Calculated properties

When defect chalcopyrite HgAl2Se4 is calculated with PET-OMAD-S (machine-learned potential), the VRH shear modulus G is 19.49 GPa, the Young's modulus (Voigt–Reuss–Hill average) is 49.44 GPa, the elastic stiffness coefficient c11 is 51.56 GPa, the elastic stiffness coefficient c12 is 22.98 GPa, the elastic stiffness coefficient c13 is 29.77 GPa and the elastic stiffness coefficient c33 is 52.88 GPa. When the scandium yttrium nitride ScYN2 (No. 129) is calculated with MACE-MPA-0 (machine-learned potential), the VRH shear modulus G is 136.3 GPa, the Young's modulus (Voigt–Reuss–Hill average) is 325.8 GPa, the elastic stiffness coefficient c11 is 368.0 GPa, the elastic stiffness coefficient c12 is 77.25 GPa, the elastic stiffness coefficient c13 is 91.85 GPa and the elastic stiffness coefficient c33 is 342.2 GPa. When Sr2PBr (No. 166) is calculated with PET-MAD-S 1.6 (machine-learned potential), the VRH shear modulus G is 20.07 GPa, the Young's modulus (Voigt–Reuss–Hill average) is 50.03 GPa, the elastic stiffness coefficient c11 is 66.92 GPa, the elastic stiffness coefficient c12 is 20.57 GPa, the elastic stiffness coefficient c13 is 20.03 GPa and the elastic stiffness coefficient c33 is 45.50 GPa. We ran PBE on rock-salt PbTe (Fm-3m) and found that its VRH shear modulus G is 24.34 GPa, its Young's modulus (Voigt–Reuss–Hill average) is 60.39 GPa, its elastic stiffness coefficient c11 is 105.5 GPa, its elastic stiffness coefficient c12 is 5.44 GPa, its elastic stiffness coefficient c44 is 14.34 GPa and its isotropic Poisson ratio (VRH) is 0.240. As measured, it has a shear modulus of 22 GPa (cubic, polycrystal, 293 K, isotropic average from single-crystal data), a Young's modulus of 56 GPa (cubic, polycrystal, 293 K), a C11 of 107.95 GPa (altaite, 298 K), a C12 of 7.7 GPa (altaite, 298 K), a C44 of 13.43 GPa (single crystal, 303.2 K) and a Poisson's ratio of 0.26. When In2Ga2As3Sb (Pmm2) is calculated with PET-MAD-S 1.6 (machine-learned potential), the VRH shear modulus G is 30.06 GPa, the Young's modulus (Voigt–Reuss–Hill average) is 76.16 GPa, the isotropic Poisson ratio (VRH) is 0.267, the Vickers hardness predicted by an empirical model is 4.539 GPa, the longitudinal sound speed in the polycrystalline material is 4.149 km s⁻¹ and the shear sound speed (polycrystalline) is 2.340 km s⁻¹. When LuTiO2S (No. 123) is calculated with MACE-MPA-0 (machine-learned potential), the VRH shear modulus G is 42.74 GPa, the Young's modulus (Voigt–Reuss–Hill average) is 115.6 GPa, the elastic stiffness coefficient c11 is 338.2 GPa, the elastic stiffness coefficient c12 is 148.4 GPa, the elastic stiffness coefficient c13 is 46.97 GPa and the elastic stiffness coefficient c33 is 151.5 GPa. We ran PET-MAD-S 1.6 (machine-learned potential) on CuAu-ordered InGaSb2 and found that its VRH shear modulus G is 23.67 GPa, its Young's modulus (Voigt–Reuss–Hill average) is 60.25 GPa, its mixing energy relative to InSb and GaSb in the F-43m structure is 20.18 meV/atom, its isotropic Poisson ratio (VRH) is 0.273, its longitudinal sound speed in the polycrystalline material is 3.688 km s⁻¹ and its shear sound speed (polycrystalline) is 2.062 km s⁻¹. When alpha-AlH3 (under biaxial strain of +1.5% in the (0001) plane) is calculated with PBEsol, the VRH shear modulus G is 44.55 GPa, the Young's modulus (Voigt–Reuss–Hill average) is 91.61 GPa, the elastic stiffness coefficient c11 is 77.99 GPa, the elastic stiffness coefficient c12 is -14.16 GPa and the elastic stiffness coefficient c13 is 17.41 GPa. When the mercury zinc telluride HgZnTe2 (No. 115) is calculated with r²SCAN, the VRH shear modulus G is 18.65 GPa, the Young's modulus (Voigt–Reuss–Hill average) is 49.09 GPa, the elastic stiffness coefficient c11 is 73.66 GPa, the elastic stiffness coefficient c12 is 22.51 GPa and the elastic stiffness coefficient c13 is 36.96 GPa. When the copper tantalum sulfide Cu3TaS4 (No. 121) is calculated with PET-MAD-S 1.6 (machine-learned potential), the VRH shear modulus G is 20.10 GPa, the Young's modulus (Voigt–Reuss–Hill average) is 55.78 GPa, the elastic stiffness coefficient c11 is 100.2 GPa, the elastic stiffness coefficient c12 is 74.27 GPa, the elastic stiffness coefficient c13 is 73.35 GPa and the elastic stiffness coefficient c33 is 100.3 GPa. We ran MACE-MPA-0 (machine-learned potential) on the strontium ruthenium niobium oxide Sr2RuNbO6 (No. 123) and found that its VRH shear modulus G is 64.61 GPa, its Young's modulus (Voigt–Reuss–Hill average) is 169.9 GPa, its elastic stiffness coefficient c11 is 270.2 GPa, its elastic stiffness coefficient c12 is 101.4 GPa, its elastic stiffness coefficient c13 is 102.3 GPa and its elastic stiffness coefficient c33 is 228.8 GPa. When the cadmium zinc selenide Cd2ZnSe3 (No. 119) is calculated with PET-OMAD-S (machine-learned potential), the VRH shear modulus G is 18.72 GPa, the Young's modulus (Voigt–Reuss–Hill average) is 50.40 GPa, the elastic stiffness coefficient c11 is 84.07 GPa, the elastic stiffness coefficient c12 is 30.89 GPa, the elastic stiffness coefficient c13 is 47.57 GPa and the elastic stiffness coefficient c33 is 71.38 GPa. We ran PBEsol on zinc blende ZnTe and found that its VRH shear modulus G is 24.45 GPa, its Young's modulus (Voigt–Reuss–Hill average) is 63.23 GPa, its elastic stiffness coefficient c11 is 72.08 GPa, its elastic stiffness coefficient c12 is 40.38 GPa, its elastic stiffness coefficient c44 is 32.69 GPa and its ω_max(Γ) of the simulation cell is 183.9 cm-1. In experiments on it, the shear modulus is 23.5 GPa, the Young's modulus is 64 GPa (zincblende, isotropic polycrystal average), the C11 is 71.3 GPa (300 K), the C12 is 40.7 GPa (cubic) and the C44 is 31.15 GPa (cubic, single crystal, 298 K). When the beryllium zinc selenide BeZnSe2 (No. 156) is calculated with PBEsol, the VRH shear modulus G is 36.74 GPa, the Young's modulus (Voigt–Reuss–Hill average) is 93.97 GPa, the elastic stiffness coefficient c11 is 118.8 GPa, the elastic stiffness coefficient c12 is 47.98 GPa and the elastic stiffness coefficient c13 is 37.31 GPa. We ran PET-OMAD-S (machine-learned potential) on Rb3LiI4 (Pm-3m) and found that its VRH shear modulus G is 5.75 GPa, its Young's modulus (Voigt–Reuss–Hill average) is 14.87 GPa, its ω_max(Γ) of the simulation cell is 94.23 cm-1, its isotropic Poisson ratio (VRH) is 0.294, its longitudinal sound speed in the polycrystalline material is 2.337 km s⁻¹ and its shear sound speed (polycrystalline) is 1.263 km s⁻¹. We ran PET-OMat-S (machine-learned potential) on LaCu2 intermetallic (No. 191) and found that its VRH shear modulus G is 14.61 GPa, its Young's modulus (Voigt–Reuss–Hill average) is 40.87 GPa, its elastic stiffness coefficient c11 is 103.9 GPa, its elastic stiffness coefficient c12 is 82.65 GPa, its elastic stiffness coefficient c13 is 46.19 GPa and its elastic stiffness coefficient c33 is 76.29 GPa.